Simulation summary

Na2NiGaF7 in Imma by PBE+U -> net moment per formula unit 0.00 μB
Y4Ga2SiSb in Cmcm by r2SCAN meta-GGA (remark: the magnetic order is undecided) -> net moment per formula unit 0.61 μB
CuMnSe2 in I-42d by r2SCAN+rVV10 -> net moment per formula unit 4.0 μB
AgCuZnGeSe4 in I-4 by HSE06 hybrid DFT -> net moment per formula unit 0.00 μB
Ca3FeGe2O8 in Pmc21 by r2SCAN+U (remark: the magnetic order is undecided) -> net moment per formula unit 4.00 μB
(AsF5)15(COF4) in Cm by rev-vdW-DF2 -> net moment per formula unit 0.00 μB
CdSnI4 in Pmma by optB86b-vdW -> net moment per formula unit 0.00 μB
CaEu2I6 in P-31m by r2SCAN+rVV10 -> net moment per formula unit 14.00 μB
LiCoPO4 in I-4 by WC (remark: another spin order may be lower) -> net moment per formula unit 3.00 μB
SrCuAl2 in Cmcm by r2SCAN meta-GGA -> net moment per formula unit 0.00 μB
MnRuBr6 in C2/m by DFT-LDA (remark: another spin order may be lower) -> net moment per formula unit 5.99 μB
K3GdF6 in P21/m by r2SCAN+rVV10 (remark: the magnetic order is undecided) -> net moment per formula unit 7.0 μB
BaAg in Pnma by r2SCAN+rVV10 -> net moment per formula unit 0.00 μB
half-Heusler TiIrAs by DFT (PBEsol) -> net moment per formula unit 0.00 μB
Bi4Ti4O13Se in I-4 by r2SCAN+rVV10 -> net moment per formula unit 0.00 μB
NiPt5GaAl in P4/mmm by r2SCAN meta-GGA -> net moment per formula unit 0.00 μB